r²SCAN run on tetragonal BaHfS3 (P4/mbm) finished: energy above the hull (EAH) = 11 meV per atom, cohesive energy E_c = 5.58 eV/atom, density = 5.54 g/cc, formation energy per atom including spin-orbit coupling = -2.127 eV/atom
r²SCAN run on cubic MgTiCuZn (F-43m), at p = 5 GPa finished: unit cell dimension a = 6.131 Å, density = 5.797 g/cc, mean nearest-neighbor separation = 2.655 Å, d_min(Mg–first shell) = 2.655 Å, d_max from Mg to its first coordination shell = 2.655 Å, volumetric strain = -4.347 %
vdW-DF-cx run on FeGa2S4 (P-3m1) finished: density = 4.16 g/cc, energy above the convex hull of competing phases = 68 meV per atom
r²SCAN+rVV10 with HSE06 band edges run on SnO2(100) on Sc2O3(100) finished: valence band offset of SnO2 with respect to Sc2O3 = -0.82 eV, conduction band offset of SnO2 with respect to Sc2O3 = -3.66 eV